Calculated properties

C₇H₁₄N₂O₄ (P-1)
functional: r²SCAN+rVV10
C45: 2.3 GPa
C46: -1.0 GPa
C56: -0.6 GPa

BeLi₂Se₄Sn (I-4)
functional: PBEsol
ΔE_f: -0.81 eV/atom

C₁₀H₃Cl₆NO (P2₁)
functional: r²SCAN+rVV10
N quadrupolar coupling constant C_Q (absolute value): 3.85 MHz
highest ν_NQR(N): 3.02 MHz

B₂Be₂O₅ (Cmc2₁)
functional: HSE06
computed lowest direct bandgap: 9.73 eV

BrN₃Rb₂ (P4/mbm)
functional: r²SCAN+rVV10
ab-plane effective electron mass: 0.54 m_0
electron m* (∥ c): 3.7 m_0

Hf2FeNiBi2 (I-42d)
functional: r2SCAN
highest phonon frequency ω_max: 282 cm⁻¹
highest Γ-point LO phonon wavenumber: 280 cm⁻¹
centroid of the phonon DOS: 150 cm⁻¹
Debye characteristic temperature from the first moment of the phonon spectrum: 288 K
maximum phonon gap width Δω_max: 29 cm⁻¹
phonon zero-point energy E_ZP: 27.9 meV/atom

BiI₆Y (C2)
functional: r²SCAN+rVV10
energy above hull (E_hull): 4 meV/atom
E_coh per atom: 3.02 eV/atom
theoretical density: 5.12 g/cm3
DFT+SOC formation energy: -1.014 eV/atom

Ge₃S₄Sc₈Se (R-3m)
functional: r2SCAN
computed band gap: 0.00 eV